According to DFT (r2SCAN), Ba1 Ca1 Cu1 Ge3 (Fmmm, #69) has an electric field gradient V_zz at Ba of 3.65 ×10²¹ V/m², an electric field gradient asymmetry η at the barium nucleus of 0.36, a Ba NQCC (absolute value) of 20.9 MHz, a highest Ba NQR frequency of 10.7 MHz, an electric field gradient V_zz at Ca of -0.50 ×10²¹ V/m² and an electric field gradient asymmetry η at the calcium nucleus of 0.43.

At the DFT (r2SCAN) level, B1 Ir1 La1 (Cmce, #64) shows a PDOS(E_F) of lanthanum 5d orbitals per eV per atom of La of 0.63, a PDOS(E_F) of lanthanum 4f orbitals per eV per atom of La of 0.080, a PDOS(E_F) of iridium 5d orbitals per eV per atom of Ir of 0.25 and a PDOS(E_F) of boron 2p orbitals per eV per atom of B of 0.25.

At the DFT (r2SCAN) level, Ru5 Sc1 Zr4 (P4/mmm, #123) shows a σ_abs/V for a small spherical nanoparticle in water at λ = 400–700 nm of 10 μm²/μm³ and a σ_abs/V for a small spherical nanoparticle in water at λ = 700–1350 nm of 4.5 μm²/μm³.

According to DD-RSH-CAM, carbon at the phosphorus position (C_P) in K3 Na2 P3 Sn1 (Cmce, #64) (crystallographic site 8f, atomic coordinates (0, 0.2, 0.41)) has a (0/-) thermodynamic transition level above the valence band edge of 1.65 eV and a (0/-) thermodynamic transition level below the conduction band edge of 0.61 eV.

At the DFT (r2SCAN) level, Bi2 In1 Pd7 Te2 (I4/mmm, #139) shows a mean atomic volume of 21 Å³/atom.

According to r²SCAN+rVV10, Cl6 Li1 Mn1 (C2/m, #12) has a net magnetic moment μ of 0.2 μ_B/atom.

According to r²SCAN+rVV10, As2 Au1 Sb2 (C2/m, #12) has a σ_abs/V for a small spherical nanoparticle in water at λ = 400–700 nm of 6.8 μm²/μm³ and a σ_abs/V for a small spherical nanoparticle in water at λ = 700–1350 nm of 1.7 μm²/μm³.

At the DFT (r2SCAN) level, the (11-2) surface of Hf2ZrTa2Fe2Os5Ir3Al5 (C2) (no spin) (remark: may be polar) shows a surface formation energy of 3.1 J m-2.

At the hybrid DFT (HSE06) level, Rb1 S1 Sc1 Se1 (Pm, #6) (1/1 SL) shows a ΔH_f of -1.8 eV/atom.

According to DFT (r2SCAN), N2 Sc1 Ta1 (P63/mmc, #194) has a net magnetic moment μ of 0.0 μ_B/atom.

At the r²SCAN+rVV10 with HSE06 band edges level, lanthanum at the mercury position (La_Hg) in Al1 Cu1 Hg2 Se4 (I-4, #82) (Wyckoff 2c, x = 0, y = 0.5, z = 0.25, in the chemical potential limit that most favors the defect) shows a formation energy (charge +1, Fermi level at VBM) of 0.72 eV and a formation energy (charge 0, Fermi level at VBM) of 1.59 eV.

At the r²SCAN+rVV10 with HSE06 band edges level, a tetragonal CsAuCl3(001)/tetragonal Cu2WS4(001) stack shows a valence band offset E_v(CsAuCl3) − E_v(Cu2WS4) of 0.913 eV and a conduction band offset E_c(CsAuCl3) − E_c(Cu2WS4) of -0.549 eV.

According to r²SCAN+rVV10, Ag1 Cl5 Cs2 (I4mm, #107) has an average electron effective mass of 6.70 m_e.

According to DFT (r2SCAN), Co1 Ga5 Zr3 (P-62m, #189) has a B_0 of 132 GPa.

According to r²SCAN+SOC, electrons in the conduction band of Cu1 Pb1 Pr1 (P63/mmc, #194) (remark: The undoped crystal's own electrons and holes change the coefficient by 10 μV/K or more up to 10²¹ per cm³ at 300 K, up to 10²¹ at 600 K and up to 10²¹ at 900 K, and the second set's often at heavier doping and lower temperature too. Those values hang on the overlap, and on giving electrons and holes the same relaxation time. r2SCAN can close a real gap. In the DFT code and without spin-orbit coupling, HSE06 gives these bands no gap) has an absolute Seebeck coefficient S(T = 300 K) at doping level N = 1e+18 cm⁻³ of -7 uV/K, an absolute Seebeck coefficient S(T = 300 K) at doping level N = 1e+19 cm⁻³ of -7 uV/K, an absolute Seebeck coefficient S(T = 300 K) at doping level N = 1e+20 cm⁻³ of -8 uV/K and an absolute Seebeck coefficient S(T = 300 K) at doping level N = 1e+21 cm⁻³ of -12 uV/K.

According to r²SCAN+rVV10 with HSE06 band edges, Pc Ag2ZnSiS4(010) on Fd-3m Si(111) has a valence band offset E_v(Ag2ZnSiS4) − E_v(Si) of -1.57 eV and a conduction band offset E_c(Ag2ZnSiS4) − E_c(Si) of 0.292 eV.

At the HSE06+SOC level, electrons in Pt3In7 (Im-3m) shows an absolute Seebeck coefficient S(T = 900 K) at doping level N = 1e+18 cm⁻³ of -3 uV/K, an absolute Seebeck coefficient S(T = 900 K) at doping level N = 1e+19 cm⁻³ of -3 uV/K, an absolute Seebeck coefficient S(T = 900 K) at doping level N = 1e+20 cm⁻³ of -2 uV/K and an absolute Seebeck coefficient S(T = 900 K) at doping level N = 1e+21 cm⁻³ of 2 uV/K.

At the SCAN level, Cs2 F6 K1 Mn1 (Fm-3m, #225) shows a mean atomic volume of 18 Å³/atom.

According to hybrid DFT (HSE06), Ga on Se's site in CaGa2Se4 (Fddd) (site 32h at 0.0 0.09 0.25) (remark: further charges may be stable) has a (-/2-) thermodynamic transition level above the valence band edge of 2.36 eV and a (-/2-) thermodynamic transition level below the conduction band edge of 0.67 eV.

At the DD-RSH-CAM level, interstitial H in perovskite SrHfS3 (Pnma) shows a (+/-) thermodynamic transition level above the valence band edge of 2.36 eV and a (+/-) thermodynamic transition level below the conduction band edge of 0.22 eV.

At the DFT (PBEsol) level, sulfur at the tellurium position (S_Te) in Ag1 Al2 Cu1 Te4 (I-4, #82) (on 1 of 16 sublattice sites) shows a computed widest DOS gap near the Fermi level E_F of 1.015 eV and a computed E_LUMO − E_HOMO of 1.015 eV.

At the r²SCAN+U level, La1 Mo1 O4 (C2/c, #15) shows a ΔH_f of -2.9 eV/atom.

At the hybrid DFT (HSE06) level, Cr2 N6 Ti3 V1 (C2/m, #12) shows a density of electronic states g(E) within roughly 0.4 eV on either side of the Fermi level of 0.167 states/eV per atom, a spin polarisation in the vicinity of the Fermi level of -81.62 % and a max. atomic spin moment m_s of 2.510 μ_B.

According to DFT (PBEsol), La3 Tl1 Zn2 (P-3m1, #164) has a density of electronic states g(E) within roughly 0.4 eV on either side of the Fermi level of 0.962 states/eV per atom.

According to hybrid DFT (HSE06), Au1 Ge1 P1 (R3m, #160) has a computed direct band gap of 1.85 eV.

At the HSE12 level, Br1 H1 O1 Sr1 (P63mc, #186) shows a computed energy band gap of 6.2 eV.

According to hybrid DFT (HSE06), Cu1 O3 V1 (C2/c, #15) has a computed energy band gap of 1.9 eV.

According to DFT (r2SCAN), Rb3YbV2O8 (P-3m1) has a ΔH_f of -2.7 eV/atom.

At the DFT (r2SCAN) level, gallium at the germanium position (Ga_Ge) in Ge2 Mo1 Si4 Ti2 (C222, #21) (on 1 of 8 sublattice sites) shows a density of electronic states g(E) within roughly 0.4 eV on either side of the Fermi level of 0.306 states/eV per atom.

At the r²SCAN+rVV10 with HSE06 band edges level, an orthorhombic YAlO3(001)/orthorhombic CaMnO3(001) stack shows a valence band offset E_v(YAlO3) − E_v(CaMnO3) of -0.0877 eV and a conduction band offset E_c(YAlO3) − E_c(CaMnO3) of 5.36 eV.

According to DFT (r2SCAN), Sn1 Sr2 (Fm-3m, #225) has an avg. Bader charge (Sr) of 1.31 e and an avg. Bader charge (Sn) of -2.63 e.

According to DFT (r2SCAN), Al2 Au1 K1 O4 (P-3m1, #164) (2/2 SL) has a density ρ of 6.706 g cm⁻³, a nearest-neighbor distance averaged over all atoms of 2.108 Å, a unit-cell edge length a of 2.885 Å, a unit-cell parameter c of 24.32 Å, an average distance between K and its 12 nearest neighbours of 2.748 Å and an average distance between Au and its 12 nearest neighbours of 2.793 Å.